Computed values

When In3AlAs3P (Pmm2) is calculated with HSE06, the mean distance from As to its 4 nearest neighbours is 2.599 Å.